Computed values

[r2SCAN with HSE06 band edges] Bi3Ga5O12 in Ia-3d, #230, Ga-on-Bi antisite (Ga_Bi) (remark: further charges may be stable): zero phonon line (hole capture at charge -2) = 2.97 eV, relaxation energy (hole capture at charge -2) = 1.53 eV, mean phonon energy (hole capture at charge -2) = 39 meV, lower bound on the Huang Rhys factor (hole capture at charge -2) = 39.3, classical barrier to nonradiative capture (hole capture at charge -2) = 0.34 eV, emission peak if radiative (hole capture at charge -2) = 1.44 eV